DFT results

MnClF2 in P4/mmm by r²SCAN -> total magnetic moment 4.0 μB per formula unit